Calculated properties

- Pb₂OsO₅(OH) (Cm): DFT-r2SCAN electron density-of-states effective mass 3.4 mₑ, effective density of states at the conduction band edge at 300 K 1.6e+20 cm^-3, energy difference from the first conduction band to the next with the same spin 0.19 eV, m_h* 2.1 mₑ, hole DOS mass m_dh 6.7 mₑ, effective density of states at the valence band edge at 300 K 4.3e+20 cm^-3
- Na₂YScTe₄ (P2/m): DFT-HSE06 computed E_g^dir 1.59 eV, computed band-gap energy (incl. SOC) 1.28 eV, computed minimum direct band gap with spin-orbit coupling 1.28 eV
- CuPdO₃ (P1̄): r2SCAN+U Néel temperature T_N 47 K, mean-field ordering temperature 91 K, Curie–Weiss temperature -74 K, magnon bandwidth W 48 meV, fastest spin-wave speed 22 km s⁻¹, velocity of the slowest spin waves 6.2 km s⁻¹
- Mg₃Pt₂ZnSi₂ (P3m1): HISS+SOC DOS within ~0.2 eV of E_F 0.172 states/eV per atom
- MgFeAs (P4/nmm): DFT-r2SCAN g(E_F) 0.033 per eV per atom
- Ru₂ZrN (Cmmm): DFT-HSE06 (remark: doubtful) mean magnitude of the group velocity on the Fermi surface 4.091 10⁵ m/s
- LiMg₃Cu₄Sb₄(110) (P4̄3m): DFT-r2SCAN surface energy 0.89 J/m²
- CaGeTe2 (R-3m): DFT (LDA) (remark: without LO-TO splitting) highest phonon wavenumber at q = 0 (without LO–TO splitting) 205 cm⁻¹